Computed values

r²SCAN gives a neutral Ga vacancy (8-fold site) in FeCo4Ga3 (R-3m) (32-atom cell) a density of states within about 0.4 eV of the Fermi energy of 0.708 states/eV per atom, a near-E_F spin polarization of -29.28 %, a M_tot per cell of 25.24 μB and a max. atomic spin moment m_s of 3.024 μB.

BEEF-vdW predicts that La3Pt6CuAu2 (C2/m) has a density of states within about 0.4 eV of the Fermi energy of 0.327 states/eV per atom.

MS0 predicts that an Al-on-Si substitution (AlSi) (site 1 of 2) in HfWSi2C4 (P3m1) (substitution level 1/8) has a density of states within about 0.4 eV of the Fermi energy of 0.313 states/eV per atom.

r²SCAN gives TaTiHf3NbSi4 (Pm) a density of states within about 0.4 eV of the Fermi energy of 0.479 states/eV per atom, a highest zone-center phonon frequency of the computed cell of 458.3 cm⁻¹ and a mixing energy relative to TaTiNb4Si4 and TaTiHf4Si4 in the P4/m structure of -2.697 meV per atom.

GGA-PBEsol predicts that Zr2TiPt4Si4 (Immm) (+1.2% [010] uniaxial strain) has a density of states within about 0.4 eV of the Fermi energy of 0.404 states/eV per atom, a strain energy of 1.619 meV per atom and a longitudinal stress in uniaxial tension (+) or compression (−) of 2.765 GPa.

r²SCAN gives Sc2Co2Ge3 (Cmcm) a density of states within about 0.4 eV of the Fermi energy of 0.642 states/eV per atom.

r2SCAN+rVV10 gives Ta8V8Fe5Co3 (P422) a density of states within about 0.4 eV of the Fermi energy of 1.130 states/eV per atom and a mixing energy relative to TaVCo and TaVFe in the P4/nbm structure of -1.075 meV per atom.

GGA-PBEsol predicts that CuAuO2 (I4122) has a density of states within about 0.4 eV of the Fermi energy of 0.474 states/eV per atom.

r2SCAN+SOC predicts that a Pt-on-Cu substitution (PtCu) in B2 PdCu (substitution level 1/16) (remark: doubtful) has a density of states within about 0.4 eV of the Fermi energy of 0.890 states/eV per atom.

r²SCAN gives In4Al3P5Bi2 (R3m) (lattice parameters set to In4Ga3P5Bi2 values) a density of states within about 0.4 eV of the Fermi energy of 0.296 states/eV per atom.

LDA gives Ti6GaSn2 (P31m) a density of states within about 0.4 eV of the Fermi energy of 0.991 states/eV per atom.

AM05 predicts that CVMo (P-3m1) (periodic 4/4 multilayer) has a density of states within about 0.4 eV of the Fermi energy of 0.547 states/eV per atom.

LDA predicts that NiWB2 (Pm) has a density of states within about 0.4 eV of the Fermi energy of 0.371 states/eV per atom and a mixing energy relative to WB and NiB in the Cmcm structure of 69.36 meV per atom.

r²SCAN predicts that a neutral Pd vacancy defect (VPd) (site 2 of 4) in Ca2ZrPd9 (P4/mmm) (supercell size: 24 atoms) has a density of states within about 0.4 eV of the Fermi energy of 0.515 states/eV per atom.

GGA-PBEsol gives Cu4Ga2N (I41/amd) a density of states within about 0.4 eV of the Fermi energy of 0.373 states/eV per atom.

r²SCAN predicts that a neutral Ni-on-Co antisite (NiCo) (next to 4 Ni and 8 Pt) in Co3Pt4Ni (I4/mmm) (supercell size: 32 atoms) has a density of states within about 0.4 eV of the Fermi energy of 0.844 states/eV per atom, a near-E_F spin polarization of -61.65 %, a M_tot per cell of 33.41 μB and a max. atomic spin moment m_s of 2.207 μB.

r²SCAN predicts that a neutral Hf vacancy (site 1 of 2) in Hf2Nb2TiC5 (R3m) (40-atom cell) has a density of states within about 0.4 eV of the Fermi energy of 0.233 states/eV per atom.

LDA predicts that Sn6CGe5 (P1) has a density of states within about 0.4 eV of the Fermi energy of 0.158 states/eV per atom.

GGA-PBEsol gives a neutral La vacancy defect (VLa) in Mg5LaAg4 (P4/mmm) (supercell size: 40 atoms) a density of states within about 0.4 eV of the Fermi energy of 0.398 states/eV per atom.

GGA-PBEsol gives Ta6W5Al (Immm) a density of states within about 0.4 eV of the Fermi energy of 0.664 states/eV per atom, a Hill-averaged shear modulus G_H of 97.37 GPa, a polycrystalline Young's modulus (Hill) of 257.9 GPa, a VRH Poisson's ratio of 0.324, a longitudinal sound velocity v_l (polycrystalline) of 4.693 km s⁻¹ and a polycrystalline transverse sound velocity of 2.393 km s⁻¹.

LDA predicts that a neutral Mg vacancy defect (VMg) (next to 8 Mg) in D03 Mg3Y (supercell size: 32 atoms) has a density of states within about 0.4 eV of the Fermi energy of 0.549 states/eV per atom.

GGA-PBEsol gives Nb7Co6 (R-3m) (+1.5% [11-20] uniaxial strain) a density of states within about 0.4 eV of the Fermi energy of 1.074 states/eV per atom, a strain energy of 2.638 meV per atom and a longitudinal stress in uniaxial tension (+) or compression (−) of 4.523 GPa.

HSE predicts that a neutral N interstitial (N_{i}) in Nb7Mo5 (Cmmm) (supercell size: 24 atoms) has a density of states within about 0.4 eV of the Fermi energy of 0.545 states/eV per atom.

SG4 gives TaNb2W3C3 (P3m1) a density of states within about 0.4 eV of the Fermi energy of 0.360 states/eV per atom.

HSE gives Nb2CoSi2 (C2/m) a density of states within about 0.4 eV of the Fermi energy of 0.356 states/eV per atom.

r²SCAN gives La3Pd2Ni7 (C2/m) a density of states within about 0.4 eV of the Fermi energy of 0.734 states/eV per atom.

rMS-RPBEl predicts that Ir2RhSe8 (P-1) has a density of states within about 0.4 eV of the Fermi energy of 0.344 states/eV per atom.

mBEEF predicts that a Pd-on-Ni substitution (PdNi) (4-fold site) in Ca2Ni3GaSi4 (C222) (substitution level 1/9) has a density of states within about 0.4 eV of the Fermi energy of 0.368 states/eV per atom.

rev-vdW-DF2 predicts that I substituting for Te (site 2 of 5) in La4SbTe7 (P-4m2) (1 in 14) has a density of states within about 0.4 eV of the Fermi energy of 0.214 states/eV per atom.

LDA predicts that NbW3Se6Te2 (P-6m2) (-0.8% [1-100] uniaxial strain) has a density of states within about 0.4 eV of the Fermi energy of 0.255 states/eV per atom.

r2SCAN+D3(BJ) gives PtAu2Hg (Cmm2) a density of states within about 0.4 eV of the Fermi energy of 0.305 states/eV per atom.

r²SCAN predicts that ruthenium monophosphide (RuP) (Pnma) has a density of states within about 0.4 eV of the Fermi energy of 0.435 states/eV per atom.